DFT results

compound & symmetry & method & remark & result \\
\hline
half-Heusler titanium cobalt antimonide & - & r2SCAN & signs depend on the cell's orientation & piezoelectric strain constant d14 -18.0 pC/N \\
Sm$_3$CuSiS$_7$ & P6$_3$, no. 173 & r2SCAN & signs depend on the cell's orientation & piezoelectric strain constant d14 -1.9 pC/N; piezoelectric strain constant d15 -6.4 pC/N; piezoelectric strain constant d31 -7.0 pC/N; piezoelectric strain constant d33 15.2 pC/N \\
YScSi$_2$O$_7$ & C2, no. 5 & r2SCAN & signs depend on the cell's orientation & piezoelectric strain constant d34 11.1 pC/N; piezoelectric strain constant d36 -8.5 pC/N \\
YAgTe$_2$ & P$\bar{4}$2$_1$m, no. 113 & r²SCAN+rVV10 and r²SCAN & signs depend on the cell's orientation & piezoelectric strain constant d14 -3.2 pC/N; piezoelectric strain constant d36 -14.3 pC/N \\
β-CdP2 & P43212 & r2SCAN & signs depend on the cell's orientation & piezoelectric strain constant d14 0.2 pC/N \\
MgZnSnF6 & P312 & r2SCAN & signs depend on the cell's orientation & piezoelectric strain constant d14 -12.6 pC/N; piezoelectric strain constant d22 -10.0 pC/N \\
GaPSe$_3$S & P1, no. 1 & r²SCAN+rVV10 and r²SCAN & signs depend on the cell's orientation & piezoelectric strain constant d11 -1.8 pC/N; piezoelectric strain constant d12 -2.1 pC/N; piezoelectric strain constant d13 1.8 pC/N; piezoelectric strain constant d14 -1.6 pC/N; piezoelectric strain constant d15 2.1 pC/N; piezoelectric strain constant d16 -1.2 pC/N \\
LiEuPSe$_4$ & Ama2, no. 40 & PBEsol+U & signs depend on the cell's orientation & piezoelectric strain constant d15 24.8 pC/N; piezoelectric strain constant d24 -22.4 pC/N; piezoelectric strain constant d31 17.7 pC/N; piezoelectric strain constant d32 -14.9 pC/N; piezoelectric strain constant d33 -6.0 pC/N \\
Ag$_2$HgGeS$_4$ & I$\bar{4}$2m, no. 121 & r2SCAN & signs depend on the cell's orientation & piezoelectric strain constant d14 -20.2 pC/N; piezoelectric strain constant d36 -6.5 pC/N \\
wurtzite lithium chloride & - & r2SCAN & signs depend on the cell's orientation & piezoelectric strain constant d15 -14.6 pC/N; piezoelectric strain constant d31 -8.8 pC/N; piezoelectric strain constant d33 18.3 pC/N \\
Bi3(Se2O5)(SeO3)3F & P21 & r2SCAN & signs depend on the cell's orientation & piezoelectric strain constant d34 -4.2 pC/N; piezoelectric strain constant d36 1.9 pC/N \\
CaFeOS & P6$_3$mc, no. 186 & r²SCAN and HSE06 & signs depend on the cell's orientation & piezoelectric strain constant d15 18.2 pC/N; piezoelectric strain constant d31 5.4 pC/N; piezoelectric strain constant d33 -10.8 pC/N \\
Ag$_2$MgSiSe$_4$ & I$\bar{4}$2m, no. 121 & r²SCAN+rVV10 and r²SCAN & signs depend on the cell's orientation & piezoelectric strain constant d14 -13.6 pC/N; piezoelectric strain constant d36 -14.1 pC/N \\
AgCd$_2$InS$_4$ & Cm, no. 8 & r²SCAN+rVV10 and r²SCAN & signs depend on the cell's orientation & piezoelectric strain constant d31 10.2 pC/N; piezoelectric strain constant d32 -1.4 pC/N; piezoelectric strain constant d33 -8.2 pC/N; piezoelectric strain constant d35 -0.6 pC/N \\
lithium indium diselenide & Pna2$_1$, no. 33 & r²SCAN+rVV10 and r²SCAN & signs depend on the cell's orientation & piezoelectric strain constant d15 -11.9 pC/N; piezoelectric strain constant d24 -8.4 pC/N; piezoelectric strain constant d31 -2.6 pC/N; piezoelectric strain constant d32 -4.5 pC/N; piezoelectric strain constant d33 6.4 pC/N \\
LiVO$_2$(TeO$_3$) & P2$_1$2$_1$2$_1$, no. 19 & r2SCAN & signs depend on the cell's orientation & piezoelectric strain constant d14 -24.5 pC/N; piezoelectric strain constant d25 -7.2 pC/N; piezoelectric strain constant d36 -16.4 pC/N \\